compound; symmetry; method; Young's modulus E from the HSE06 hybrid functional [GPa]; G_HSE06 [GPa]; B0 [GPa]
La₃SnO₆; R3̄, #148; HSE06; 110; 41; 117.3